Simulation summary

Within r2SCAN, monoclinic CaLaRhGe$_{2}$ in C2/m is found to have an unscreened Drude ħω_p of 2.37 eV, a smallest eigenvalue of the unscreened plasma frequency tensor of 1.19 eV, a first (lowest) plasmon energy of 13.83 eV, an α$_{s}$ (opaque sample) of 50 %, a daylight transmittance of a 10 nm film of 32 % and a hyperbolic window width of 0.00 eV.
Within r2SCAN, cubic NbNiRuZn in F$\bar{4}$3m is found to have an unscreened Drude ħω_p of 3.71 eV, a first (lowest) plasmon energy of 15.64 eV, an α$_{s}$ (opaque sample) of 44 %, a daylight transmittance of a 10 nm film of 15 % and a mean ε2 over 800–2500 nm (interband only, no Drude term) of 24.
monoclinic Zr$_{4}$AuZn$_{5}$ in C2/m was studied in r2SCAN, where its unscreened Drude ħω_p equals 3.08 eV, its smallest eigenvalue of the unscreened plasma frequency tensor equals 2.35 eV, its first (lowest) plasmon energy equals 14.76 eV, its −ε′/ε″ (633 nm) equals 0.08, its α$_{s}$ (opaque sample) equals 44 % and its daylight transmittance of a 10 nm film equals 31 %.
rhombohedral Ba$_{2}$Pd$_{2}$Ag$_{15}$ in R$\bar{3}$m was studied in r2SCAN, where its unscreened Drude ħω_p equals 4.36 eV, its smallest eigenvalue of the unscreened plasma frequency tensor equals 3.96 eV, its −ε′/ε″ (633 nm) equals 1.2, its α$_{s}$ (opaque sample) equals 29 %, its daylight transmittance of a 10 nm film equals 42 % and its hyperbolic window width equals 0.00 eV.